DFT results

Task: estimate the DFT-r2SCAN result for DyNi₂B₂ (#15).
Answer: E<sub>hull</sub> 0.0 meV atom⁻¹, density of states at the Fermi level 0.44 per eV per atom, bare electronic specific heat coefficient γ 5.20 mJ/(mol K²) and ρ 8.39 g/cc